SnZn₂Ca₂ in Immm | r2SCAN | width of the photon-energy range with hyperbolic dispersion: 0.00 eV | mean imaginary dielectric constant ε₂ due to interband transitions at wavelengths of 800 to 2500 nm: 24
Pt₂PdSc₅ in Pbam | r2SCAN | width of the photon-energy range with hyperbolic dispersion: 0.00 eV | mean imaginary dielectric constant ε₂ due to interband transitions at wavelengths of 800 to 2500 nm: 36